orthorhombic BeCN2 (Pna2_1) was studied in derived from r2SCAN and from AFQMC on cohesion (with the RPA's size correction), where its cohesive energy per volume by AFQMC equals 0.927 eV/Å³.